We ran r2SCAN meta-GGA on Au1 Sn2 Zr1 (No. 129) and found that its energy above hull is 59 meV/atom, its cohesive energy is 4.28 eV/atom, its states at Fermi level is 0.46 per eV per atom, its unenhanced Sommerfeld coefficient is 4.36 mJ/(mol K²), its density is 10.15 g/cm³ and its formation energy with spin-orbit coupling is -0.379 eV/atom.